Computed values

compound, space group, theory, minimum spin-conserving direct band gap (HSE06+G0W0) [eV], energy separation between spin-up and spin-down conduction band minima from one-shot GW on HSE06 [eV], QP energy gap Eg from HSE06-based G0W0 [eV], splitting between majority- and minority-spin valence band edges in HSE06-based G0W0 [eV]
YMoO3, Pnma, G0W0 from HSE06, 3.21, 0.00, 3.21, 0.00